Simulation summary

Task: estimate the HSE06+SOC result for conduction-band electrons in Ag₂GaBO₄ (No. 82).
Answer: 900 K Seebeck coefficient when doped to 1e+18 carriers per cubic centimeter -501 μV K⁻¹, 900 K Seebeck coefficient when doped to 1e+19 carriers per cubic centimeter -305 μV K⁻¹ and 900 K Seebeck coefficient when doped to 1e+20 carriers per cubic centimeter -131 μV K⁻¹

Task: estimate the HSE06+SOC result for conduction-band electrons in cubic perovskite calcium titanate.
Answer: 900 K Seebeck coefficient when doped to 1e+18 carriers per cubic centimeter -739 μV K⁻¹, 900 K Seebeck coefficient when doped to 1e+19 carriers per cubic centimeter -541 μV K⁻¹, 900 K Seebeck coefficient when doped to 1e+20 carriers per cubic centimeter -344 μV K⁻¹ and 900 K Seebeck coefficient when doped to 1e+21 carriers per cubic centimeter -162 μV K⁻¹

Q: What does HSE06+SOC give for conduction-band electrons in BaAg₂GeSe₄ (No. 23)?
A: The 900 K Seebeck coefficient when doped to 1e+18 carriers per cubic centimeter is -549 μV K⁻¹, the 900 K Seebeck coefficient when doped to 1e+19 carriers per cubic centimeter is -366 μV K⁻¹, the 900 K Seebeck coefficient when doped to 1e+20 carriers per cubic centimeter is -184 μV K⁻¹ and the 900 K Seebeck coefficient when doped to 1e+21 carriers per cubic centimeter is -76 μV K⁻¹.

Q: What does HSE06+SOC give for positive charge carriers (holes) in Ag₂ZnSnTe₂S₂ (No. 42)?
A: The 900 K Seebeck coefficient when doped to 1e+18 carriers per cubic centimeter is -35 μV K⁻¹, the 900 K Seebeck coefficient when doped to 1e+19 carriers per cubic centimeter is 87 μV K⁻¹, the 900 K Seebeck coefficient when doped to 1e+20 carriers per cubic centimeter is 287 μV K⁻¹ and the 900 K Seebeck coefficient when doped to 1e+21 carriers per cubic centimeter is 111 μV K⁻¹.

Q: What does HSE06+SOC give for positive charge carriers (holes) in calcium magnesium silicide (CaMgSi) (No. 62)?
A: The 900 K Seebeck coefficient when doped to 1e+18 carriers per cubic centimeter is -19 μV K⁻¹, the 900 K Seebeck coefficient when doped to 1e+19 carriers per cubic centimeter is 68 μV K⁻¹, the 900 K Seebeck coefficient when doped to 1e+20 carriers per cubic centimeter is 194 μV K⁻¹ and the 900 K Seebeck coefficient when doped to 1e+21 carriers per cubic centimeter is 95 μV K⁻¹.

Task: estimate the HSE06+SOC result for positive charge carriers (holes) in BaLaCuTeS₂ (No. 63).
Answer: 900 K Seebeck coefficient when doped to 1e+18 carriers per cubic centimeter 637 μV K⁻¹, 900 K Seebeck coefficient when doped to 1e+19 carriers per cubic centimeter 439 μV K⁻¹, 900 K Seebeck coefficient when doped to 1e+20 carriers per cubic centimeter 244 μV K⁻¹ and 900 K Seebeck coefficient when doped to 1e+21 carriers per cubic centimeter 79 μV K⁻¹

Task: estimate the HSE06+SOC result for positive charge carriers (holes) in BaSn₂ (No. 164).
Answer: 900 K Seebeck coefficient when doped to 1e+18 carriers per cubic centimeter 0 μV K⁻¹, 900 K Seebeck coefficient when doped to 1e+19 carriers per cubic centimeter 8 μV K⁻¹ and 900 K Seebeck coefficient when doped to 1e+20 carriers per cubic centimeter 57 μV K⁻¹

Task: estimate the r2SCAN+SOC result for positive charge carriers (holes) in MgCdZn₂Se₄ (No. 121).
Answer: 900 K Seebeck coefficient when doped to 1e+18 carriers per cubic centimeter 703 μV K⁻¹, 900 K Seebeck coefficient when doped to 1e+19 carriers per cubic centimeter 505 μV K⁻¹, 900 K Seebeck coefficient when doped to 1e+20 carriers per cubic centimeter 311 μV K⁻¹ and 900 K Seebeck coefficient when doped to 1e+21 carriers per cubic centimeter 146 μV K⁻¹

Q: What does r2SCAN+SOC give for positive charge carriers (holes) in Ca₂Pt₃O₈ (No. 166) (remark: The undoped crystal's own electrons and holes change the coefficient by 10 μV/K or more up to 10¹⁸ per cm³ at 900 K, and the second set's often at heavier doping and lower temperature too. Those values hang on the gap, and on giving electrons and holes the same relaxation time. r2SCAN usually makes a gap too narrow. HSE06 gives these bands a gap of 2.98 eV)?
A: The 900 K Seebeck coefficient when doped to 1e+18 carriers per cubic centimeter is 730 μV K⁻¹, the 900 K Seebeck coefficient when doped to 1e+19 carriers per cubic centimeter is 571 μV K⁻¹, the 900 K Seebeck coefficient when doped to 1e+20 carriers per cubic centimeter is 374 μV K⁻¹ and the 900 K Seebeck coefficient when doped to 1e+21 carriers per cubic centimeter is 178 μV K⁻¹.

Task: estimate the HSE06+SOC result for positive charge carriers (holes) in strontium thioaluminate (SrAl₂S₄) (No. 70).
Answer: 900 K Seebeck coefficient when doped to 1e+18 carriers per cubic centimeter 730 μV K⁻¹, 900 K Seebeck coefficient when doped to 1e+19 carriers per cubic centimeter 532 μV K⁻¹, 900 K Seebeck coefficient when doped to 1e+20 carriers per cubic centimeter 334 μV K⁻¹ and 900 K Seebeck coefficient when doped to 1e+21 carriers per cubic centimeter 139 μV K⁻¹

Q: What does r2SCAN+SOC give for positive charge carriers (holes) in Lu₄Zr₃O₁₂ (No. 1) (remark: The holes are so heavy that they may hop rather than move in bands, which the calculation assumes)?
A: The 900 K Seebeck coefficient when doped to 1e+18 carriers per cubic centimeter is 861 μV K⁻¹, the 900 K Seebeck coefficient when doped to 1e+19 carriers per cubic centimeter is 663 μV K⁻¹, the 900 K Seebeck coefficient when doped to 1e+20 carriers per cubic centimeter is 464 μV K⁻¹ and the 900 K Seebeck coefficient when doped to 1e+21 carriers per cubic centimeter is 267 μV K⁻¹.

Q: What does HSE06+SOC give for holes in SrGaSn (P63/mmc)?
A: The 900 K Seebeck coefficient when doped to 1e+18 carriers per cubic centimeter is -27 μV K⁻¹, the 900 K Seebeck coefficient when doped to 1e+19 carriers per cubic centimeter is -27 μV K⁻¹, the 900 K Seebeck coefficient when doped to 1e+20 carriers per cubic centimeter is -26 μV K⁻¹ and the 900 K Seebeck coefficient when doped to 1e+21 carriers per cubic centimeter is -7 μV K⁻¹.